r2SCAN+rVV10 run on AuCr₂Te₄ [Fd3̄m, #227] finished: formation energy relative to the convex hull = 0.0 meV per atom, cohesion energy = 3.40 eV atom⁻¹, DOS at EF = 0.34 per eV per atom, bare Sommerfeld coefficient = 5.53 mJ/(mol K²), mass density = 7.34 g/cm³, formation enthalpy with spin-orbit coupling = -0.347 eV atom⁻¹
r²SCAN run on ScAgZn₁₄ [Amm2, #38] finished: formation energy relative to the convex hull = 101 meV per atom, cohesion energy = 1.76 eV atom⁻¹, DOS at EF = 0.30 per eV per atom, bare Sommerfeld coefficient = 11.2 mJ/(mol K²), mass density = 7.30 g/cm³
r²SCAN run on ordered Hf₁.₅Zr₀.₅SnC [P3m1, #156] finished: formation energy relative to the convex hull = 14 meV per atom, cohesion energy = 6.66 eV atom⁻¹, DOS at EF = 0.37 per eV per atom, bare Sommerfeld coefficient = 3.52 mJ/(mol K²), mass density = 10.53 g/cm³, formation enthalpy with spin-orbit coupling = -0.846 eV atom⁻¹
r²SCAN run on Au₈Al₂Sn [C2/m, #12] finished: formation energy relative to the convex hull = 44 meV per atom, cohesion energy = 3.61 eV atom⁻¹, DOS at EF = 0.25 per eV per atom, bare Sommerfeld coefficient = 6.5 mJ/(mol K²), mass density = 14.67 g/cm³, formation enthalpy with spin-orbit coupling = -0.174 eV atom⁻¹
r²SCAN run on Ca₂AgGa₃Al₄ [P4̄m2, #115] finished: formation energy relative to the convex hull = 24 meV per atom, cohesion energy = 3.36 eV atom⁻¹, DOS at EF = 0.21 per eV per atom, bare Sommerfeld coefficient = 4.8 mJ/(mol K²), mass density = 4.20 g/cm³
r²SCAN run on Ag2CuNpO6 [C2/m] finished: formation energy relative to the convex hull = 66 meV per atom, cohesion energy = 4.47 eV atom⁻¹, DOS at EF = 0.21 per eV per atom, bare Sommerfeld coefficient = 4.9 mJ/(mol K²), mass density = 7.73 g/cm³, formation enthalpy with spin-orbit coupling = -1.399 eV atom⁻¹
r²SCAN run on NbMnPt₂ [P4/mmm, #123] finished: formation energy relative to the convex hull = 115 meV per atom, cohesion energy = 5.88 eV atom⁻¹, DOS at EF = 0.27 per eV per atom, bare Sommerfeld coefficient = 2.56 mJ/(mol K²), mass density = 14.67 g/cm³, formation enthalpy with spin-orbit coupling = -0.611 eV atom⁻¹
r²SCAN run on BaSrPd2Al4 [Amm2] finished: formation energy relative to the convex hull = 10 meV per atom, cohesion energy = 3.94 eV atom⁻¹, DOS at EF = 0.42 per eV per atom, bare Sommerfeld coefficient = 8.00 mJ/(mol K²), mass density = 4.79 g/cm³
r²SCAN run on Ti₃MoZn [Cmcm, #63] finished: formation energy relative to the convex hull = 29 meV per atom, cohesion energy = 4.37 eV atom⁻¹, DOS at EF = 0.75 per eV per atom, bare Sommerfeld coefficient = 8.80 mJ/(mol K²), mass density = 6.42 g/cm³
r²SCAN run on LaCoSi₂ [R3̄m, #166] finished: formation energy relative to the convex hull = 0.0 meV per atom, cohesion energy = 5.20 eV atom⁻¹, DOS at EF = 0.42 per eV per atom, bare Sommerfeld coefficient = 4.00 mJ/(mol K²), mass density = 5.88 g/cm³
r²SCAN run on BaZr₅N₇ [Cmcm, #63] finished: formation energy relative to the convex hull = 6 meV per atom, cohesion energy = 6.67 eV atom⁻¹, DOS at EF = 0.15 per eV per atom, bare Sommerfeld coefficient = 4.5 mJ/(mol K²), mass density = 6.47 g/cm³
r²SCAN run on La₃Rh₂PtSn₃ [P6̄2m, #189] finished: formation energy relative to the convex hull = 37 meV per atom, cohesion energy = 5.23 eV atom⁻¹, DOS at EF = 0.51 per eV per atom, bare Sommerfeld coefficient = 10.80 mJ/(mol K²), mass density = 9.31 g/cm³, formation enthalpy with spin-orbit coupling = -0.990 eV atom⁻¹
r²SCAN run on YZn5 [P6/mmm] finished: formation energy relative to the convex hull = 0.0 meV per atom, cohesion energy = 2.26 eV atom⁻¹, DOS at EF = 0.30 per eV per atom, bare Sommerfeld coefficient = 4.20 mJ/(mol K²), mass density = 6.95 g/cm³
r²SCAN run on FeCoNi₂ [I4/mmm, #139] finished: formation energy relative to the convex hull = 27 meV per atom, cohesion energy = 4.77 eV atom⁻¹, DOS at EF = 0.58 per eV per atom, bare Sommerfeld coefficient = 5.52 mJ/(mol K²), mass density = 8.87 g/cm³
r²SCAN run on Sc6SbP2S3 [C2/m] finished: formation energy relative to the convex hull = 52 meV per atom, cohesion energy = 5.33 eV atom⁻¹, DOS at EF = 0.37 per eV per atom, bare Sommerfeld coefficient = 10.6 mJ/(mol K²), mass density = 3.92 g/cm³, formation enthalpy with spin-orbit coupling = -1.803 eV atom⁻¹
r²SCAN run on MgScSe₂ [P3̄m1, #164] finished: formation energy relative to the convex hull = 38 meV per atom, cohesion energy = 4.32 eV atom⁻¹, DOS at EF = 0.35 per eV per atom, bare Sommerfeld coefficient = 3.36 mJ/(mol K²), mass density = 4.61 g/cm³